{"formula": "orthorhombic RhRu₅Ta₂", "sg": "Amm2", "xc": "r²SCAN+SOC", "remark": "doubtful: it includes the strain energy of another functional's geometry", "energy of mixing ΔE_mix (reference states: TaRh₃ and TaRu₃, both in space group P63/mmc) [meV per atom]": -2.933}